First-principles data

r2SCAN+rVV10 run on AuZnRbS₂ [No. 67] finished: distance to the convex hull = 9 meV per atom, energy of cohesion = 3.39 eV/atom, ρ = 5.62 g/cc, formation enthalpy with spin-orbit coupling = -0.885 eV/atom
DFT (PBEsol) run on Cd₄MgSe₅ [No. 160] finished: formation energy from the elements = -0.70 eV/atom
DFT (r2SCAN) run on TaRh6Pt2 [C2/m] finished: volume = 14.4 Å³/atom
hybrid DFT (HSE06) run on ZnYAsO [No. 129], As on the O site finished: transition level ε(0/-1) measured from the VBM = 1.24 eV, transition level ε(0/-1) measured down from the CBM = 0.56 eV
DFT (r2SCAN) run on orthorhombic YP₅O₁₄ finished: shear modulus of elasticity = 36.2 GPa, Young's modulus of elasticity = 93.0 GPa, negative ratio of transverse to axial strain = 0.29, ρ = 3.11 g/cc, bulk modulus (K) = 68.7 GPa, AU = 0.59
DFT (r2SCAN) run on monoclinic ZrO₂, Cl-on-O substitution complexed with a C-on-O substitution (remark: the host may rearrange around C_O–Cl_O(+7); C_O–Cl_O(+7) may not be converged; a level of C_O–Cl_O may be missing) finished: transition level ε(+7/+4) measured from the VBM = 1.66 eV
DFT (r2SCAN) run on CaBe2Ge2-type Ni₂LaAs₂ finished: square root of the c-axis mean-square displacement (MSD) of La at 298 K = 0.078 Å, u_rms of La perpendicular to c at 298 K = 0.074 Å, square root of the c-axis mean-square displacement (MSD) of Ni at 298 K = 0.082 Å, u_rms of Ni perpendicular to c at 298 K = 0.115 Å, square root of the c-axis mean-square displacement (MSD) of As at 298 K = 0.076 Å, u_rms of As perpendicular to c at 298 K = 0.080 Å
HSE06+SOC run on Sr2CaS3 [P-3m1], electrons finished: S at carrier concentration 1e+18 cm⁻³ and T = 600 K = -584 μV K⁻¹, S at carrier concentration 1e+19 cm⁻³ and T = 600 K = -387 μV K⁻¹, S at carrier concentration 1e+20 cm⁻³ and T = 600 K = -198 μV K⁻¹, S at carrier concentration 1e+21 cm⁻³ and T = 600 K = -61 μV K⁻¹